Computed values

| Compound | Space group | Method | Remark | Total spin moment per formula unit [μB] |
|---|---|---|---|---|
| ZrBeSi$_2$ | #129 | DFT-PBE | - | 0.00 |
| Pb$_2$UCoO$_6$ | #225 | DFT-PBEsol | doubtful; another spin order may be lower | 3.01 |
| Sr4Co4O11 | R-3m | r²SCAN+U | - | 5.90 |
| anhydrite (CaSO4) | Cmcm | r²SCAN0 | - | 0.00 |
| GeV$_2$C$_2$Sn | #119 | hybrid DFT (HSE06) | another spin order may be lower | 3.72 |
| MnTaC$_2$ | #38 | PW91 | another spin order may be lower | 0.95 |
| LaRh$_2$Si$_2$N | #139 | DFT (r2SCAN) | - | 0.00 |
| α-AlH$_3$ | - | DFT (r2SCAN) | - | 0.00 |
| K2CrO3 | Cmc21 | DFT (r2SCAN) | the magnetic order is undecided | 2.00 |
| FeNi2Zn | Fm-3m | DFT (r2SCAN) | - | 4.26 |
| KAlS2 | P212121 | r²SCAN+rVV10 | - | 0.00 |
| Ba3SiTeSe4 | I4/mcm | DFT (r2SCAN) | - | 0.00 |
| IrCo$_4$Ni | #156 | DFT (r2SCAN) | another spin order may be lower | 8.57 |
| CdNiO2 | R-3m | DFT (LDA) | - | 0.00 |
| ThAs$_2$ | #62 | DFT (r2SCAN) | - | 0.00 |
| CsCo$_4$P$_3$ | #99 | DFT (r2SCAN) | - | 0.00 |
| BaRu$_2$O$_8$ | #12 | DFT (r2SCAN) | - | 2.00 |
| SrPd2H5 | I4/mmm | DFT (r2SCAN) | - | 0.00 |
| Sc$_3$Ti$_2$GaCo$_6$ | #71 | DFT-PBEsol | another spin order may be lower | 1.85 |
| Hf$_5$Os$_6$Ga$_2$ | #139 | DFT-PBEsol | - | 0.00 |
| MgRh$_6$As$_4$ | #187 | DFT (r2SCAN) | - | 0.00 |
| Be$_2$AlSbTe$_2$ | #186 | r²SCAN+rVV10 | - | 0.00 |
| HFeO$_2$ | #15 | DFT (LDA) | - | 0.00 |
| NbNi$_5$Cu$_2$Te$_2$ | #139 | DFT (r2SCAN) | - | 0.00 |